DFT results

Calculations on Er on Ca's site in Ca2Al2Hf2O9 (Pbcn) with r2SCAN with HSE06 band edges yield a PL band width W(300 K) for hole capture by the 0 state of 0.83 eV. With r2SCAN meta-GGA, we obtain for paramontroseite VO2 (Pnma) a crystal density of 4.35 g/cm3, a decomposition energy (negative if stable) of 68 meV per atom, a cohesive energy of 6.02 eV per atom and a density of states at the Fermi energy of 0.41 per eV per atom. Experiment gives it a density of 4 g/cm³ (paramontroseite, orthorhombic). Experiment gives VO2 (P21/c) a cohesive energy of 5.96 eV per atom (heats of formation). Calculations on the tetragonal CdZnTe2(102) surface (I-42d) with r2SCAN meta-GGA yield a specific surface energy of 0.3 J m-2. With DFT (PBEsol), we obtain for Cs2KCoC6N6 (Fm-3m) an average volume per atom of 23 A^3/atom. With r2SCAN meta-GGA, we obtain for LaNiRh (P-6m2) a mean La Bader volume of 21.2 Å^3, a mean Ni Bader volume of 16.9 Å^3 and a mean Rh Bader volume of 22.6 Å^3. With r2SCAN meta-GGA, we obtain for monoclinic PbCe2ThGe4O16 (C2) a crystal density of 7.24 g/cm3, a decomposition energy (negative if stable) of 48 meV per atom and a cohesive energy of 5.68 eV per atom. Calculations on monoclinic CrI2Cl (C2/m) with r2SCAN+U+rVV10 yield a ΔE_hull of 21 meV per atom, a crystal density of 4.50 g/cm3 and a formation energy with SOC of -0.824 eV per atom. With r2SCAN+SOC, we obtain for orthorhombic C5H6N2 (P212121) a valence-band spin splitting of 0.00 meV and an energy separation of the spin-split conduction bands of 0.00 meV. Calculations on rhombohedral Ca3Ni8Pt (R-3m) with r2SCAN meta-GGA yield a theoretical bandgap of 0.0 eV. Calculations on La4SnSbSe2 (P2/m) with r2SCAN+rVV10 yield a volume-normalised absorption cross-section of a small spherical particle in water over 400–700 nm of 14 μm²/μm³ and a volume-normalised absorption cross-section of a small spherical particle in water over 700–1350 nm of 7.4 μm²/μm³. With r2SCAN meta-GGA, we obtain for monoclinic GaAl(PO4)2 (C2) (remark: signs depend on the cell's orientation) a piezoelectric strain tensor component d14 of -5.9 pC/N, a piezoelectric strain tensor component d16 of -1.7 pC/N, a piezoelectric strain tensor component d21 of -1.2 pC/N, a piezoelectric strain tensor component d22 of -1.4 pC/N, a piezoelectric strain tensor component d23 of 1.8 pC/N and a piezoelectric strain tensor component d25 of -6.2 pC/N. Calculations on Sr3SnSe4 (P4/mmm) with r2SCAN+rVV10 yield a bulk/shear modulus ratio of 1.67, a longitudinal wave speed cL of 4.23 km/s, a transverse sound velocity of 2.44 km/s, a mean sound velocity vm of 2.71 km/s, a T_Debye of 261 K and a minimal lattice thermal conductivity (k_min) of 0.53 W/(m·K). With r2SCAN+rVV10 shifted to the HSE06 gap, we obtain for CuAsTe3 (Cmc21) a zero-frequency electronic refractive index of 5.31, an ion-clamped dielectric constant of 28.2, a n(589 nm) of 4.81, a Δn (long-wavelength limit) of 0.770, a Δn(589 nm) of 0.554 and a direct-transition absorption onset at α = 1 × 10⁴ cm⁻¹ of 0.56 eV. Calculations on monoclinic La2SiO5(10-1) grown on hexagonal MoTe2(0001) with r2SCAN+rVV10 with HSE06 band edges yield a ΔEv (La2SiO5 relative to MoTe2) of -1.75 eV and a ΔEc (La2SiO5 relative to MoTe2) of 3.29 eV. With HSE06 hybrid DFT, we obtain for Ag on Hf's site in amorphous HfSiO4 (mean over sites) (remark: this method missed its lab check; a learned potential made the glass; only 3 of 6 sites gave a value) a vertical transition level (-1 → 0) relative to the valence band maximum of 0.25 eV and a vertical charge transition level below the CBM, charge -1 to 0 of 5.72 eV. Calculations on orthorhombic CoTeSe (Pbca) with r2SCAN meta-GGA yield a total magnetic moment per atom of 0.3 Bohr magnetons per atom. Calculations on hexagonal BaMg2Pd3 (P6/mmm) with r2SCAN meta-GGA yield a PDOS(EF) of barium 5d orbitals per eV per atom of Ba of 0.52 and a PDOS(EF) of palladium 4d orbitals per eV per atom of Pd of 0.10. With r2SCAN+rVV10, we obtain for S-site P (PS) (site 1 of 2) in monoclinic Ag2Al2S3Se (C2) (1 in 12) a net spin magnetisation per cell of 1 μB and a largest local spin magnetic moment μ_spin of 0.289 μB. With r2SCAN meta-GGA, we obtain for monoclinic Lu2Ti2O7 (P21) (remark: without LO-TO splitting) an ω_max(Γ) of 821 cm⁻¹. With r2SCAN and r2SCAN+rVV10, we obtain for orthorhombic Ba3P4 (Fdd2) a max. polar LO freq. of 406 cm⁻¹. Calculations on MgNiGe (Pnma) with r2SCAN meta-GGA yield a phonon free energy Fph(50 K) of 34 meV per atom, a phonon free energy Fph(100 K) of 32 meV per atom, a phonon free energy Fph(200 K) of 15 meV per atom, a phonon free energy Fph(298 K) of -11 meV per atom, a phonon free energy Fph(600 K) of -135 meV per atom and a phonon free energy Fph(1000 K) of -359 meV per atom. Calculations on tetragonal Tl2HgGeTe4 (I-42m) with r2SCAN and r2SCAN+rVV10 yield an ion-clamped dielectric constant of 14.0, a phonon contribution to the static permittivity of 15.9, an index of refraction of 3.75, a birefringence δ of 0.202, a reflectance R (hν < Eg) of 0.335 and an electronic dipole polarizability of 49.0 Å³ per formula unit. With r2SCAN meta-GGA, we obtain for cubic Ag4(SO4)Te (P213) a ΔE_hull of 0.0 meV per atom, a cohesive energy of 3.56 eV per atom, a crystal density of 6.51 g/cm3 and a formation energy with SOC of -0.750 eV per atom. Calculations on monoclinic SrCo2O4 (P21/m) (at 300 K) with r2SCAN+U yield a phonon thermal conductivity along the a axis of 33 W/(m·K), a phonon thermal conductivity along b of 24 W/(m·K) and a c-axis lattice thermal conductivity of 12 W/(m·K). With r2SCAN+rVV10 with HSE06 band edges, we obtain for tetragonal BaCu2O2(112) grown on cubic CeO2(111) a ΔEv (BaCu2O2 relative to CeO2) of 1.74 eV and a ΔEc (BaCu2O2 relative to CeO2) of 0.85 eV. With r2SCAN meta-GGA, we obtain for tetragonal BiRhIrO6 (P42nm) a principal component of the electric field gradient at the bismuth site of 19.1 ×10²¹ V/m², a Bi quadrupolar coupling magnitude of 195 MHz, a max. NQR freq. (Bi) of 31.8 MHz and a principal component of the electric field gradient at the rhodium site of 5.00 ×10²¹ V/m². With r2SCAN meta-GGA, we obtain for HgZnS2 (Pmn21) (at 300 K) a cutoff frequency for 50% of the phonon heat transport of 38 cm⁻¹ and a cutoff frequency for 90% of the phonon heat transport of 119 cm⁻¹. Calculations on monoclinic Mg3In8 (C2/m) with r2SCAN meta-GGA yield an average volume per atom of 24 A^3/atom. Calculations on tetragonal LaScV2O8 (I-4m2) with WC (remark: doubtful: it includes the strain energy of another functional's geometry) yield an enthalpy of mixing ΔH_mix from the I41/amd end members LaVO4 and ScVO4 of 61.17 meV per atom. With r2SCAN+U shifted to the HSE06 gap, we obtain for monoclinic LiMnTiO4 (C2/c) a n(589 nm) nearly ⊥ ab of 2.05, an index of refraction at 6° to the a-axis for a wavelength of 589 nm of 2.25 and a RI at 589 nm (along b) of 2.31. Calculations on trigonal InSnCrCl6 (P3) with DFT-LDA (remark: doubtful: it includes the strain energy of another functional's geometry) yield a formation enthalpy of -1.1 eV per atom. With r2SCAN+U, we obtain for monoclinic TaVO4 (C2/m) a V quadrupolar coupling magnitude of 9.64 MHz and a max. NQR freq. (V) of 2.04 MHz.